{"formula": "Au2Bi2Cs3K", "sg": "Pm, monoclinic", "xc": "r2SCAN+rVV10 shifted to the HSE06 gap", "calculated excess of the optical onset over the energy gap [eV]": 0.29, "photon energy at which the direct absorption coefficient reaches 10 μm⁻¹ [eV]": 2.02, "direct optical absorption coefficient α at λ = 589 nm [per μm]": 16, "ideal solar conversion efficiency of a 0.5 micron thick PV cell without phonon-assisted absorption [%]": 24.6}
{"formula": "C16H12N4S2", "sg": "P-1, triclinic", "xc": "r2SCAN+rVV10 shifted to the HSE06 gap", "calculated excess of the optical onset over the energy gap [eV]": 0.14, "photon energy at which the direct absorption coefficient reaches 10 μm⁻¹ [eV]": 3.31, "direct optical absorption coefficient α at λ = 589 nm [per μm]": 0.00, "ideal solar conversion efficiency of a 0.5 micron thick PV cell without phonon-assisted absorption [%]": 6.1}
{"formula": "NpO6PuSr2", "sg": "P21/c, monoclinic", "xc": "r2SCAN shifted to the HSE06 gap", "calculated excess of the optical onset over the energy gap [eV]": 0.10, "photon energy at which the direct absorption coefficient reaches 10 μm⁻¹ [eV]": 2.63, "direct optical absorption coefficient α at λ = 589 nm [per μm]": 0.00, "ideal solar conversion efficiency of a 0.5 micron thick PV cell without phonon-assisted absorption [%]": 11.4}
{"formula": "BaS3Ti", "sg": "Cmc21, orthorhombic", "xc": "r2SCAN shifted to the HSE06 gap", "calculated excess of the optical onset over the energy gap [eV]": 0.53, "photon energy at which the direct absorption coefficient reaches 10 μm⁻¹ [eV]": 1.56, "direct optical absorption coefficient α at λ = 589 nm [per μm]": 10, "ideal solar conversion efficiency of a 0.5 micron thick PV cell without phonon-assisted absorption [%]": 15.6}